DFT results

compound; space group; method; result
monoclinic CoPtGe; P21/m; DFT-r2SCAN; "mean Bader basin volume (Co) 10.6 Å³; mean Bader basin volume (Pt) 18.3 Å³; mean Bader basin volume (Ge) 12.6 Å³"
(XeF2)(IF5); I4/m; r2SCAN+rVV10; "mean Bader basin volume (Xe) 32.1 Å³; mean Bader basin volume (I) 12.6 Å³; mean Bader basin volume (F) 14.7 Å³"
EuMo6Se8; R-3; DFT-r2SCAN; "mean Bader basin volume (Eu) 20.5 Å³; mean Bader basin volume (Mo) 14.2 Å³; mean Bader basin volume (Se) 26.9 Å³"
tetragonal ScTi2Ta; P4/mmm; DFT-r2SCAN; "mean Bader basin volume (Sc) 14.7 Å³; mean Bader basin volume (Ti) 17.8 Å³; mean Bader basin volume (Ta) 27.6 Å³"